Computed values

Within r2SCAN+U+rVV10, RbFeCl4 (rubidium tetrachloroferrate(III)) (Pnma) is found to have an energy separation to the next valence band of the same spin of 0.00 eV.

Within r²SCAN, HfSe (P-6m2) is found to have a worst-axis resistivity scaling figure of merit ρ0 × λ of 236 ×10⁻¹⁶ Ω m².

Within r2SCAN+rVV10, NaCa2SbCl8 (P2/m) is found to have a mean atoms-in-molecules (AIM) basin volume for Na of 9.2 Å3, a mean atoms-in-molecules (AIM) basin volume for Ca of 13.3 Å3, a mean atoms-in-molecules (AIM) basin volume for Sb of 18.6 Å3 and a mean atoms-in-molecules (AIM) basin volume for Cl of 33.6 Å3.

Within HSE06+D3, BClBrI (P2_1/m) (at 1 GPa) is found to have a mean atomic volume of 31.0 Å³/atom.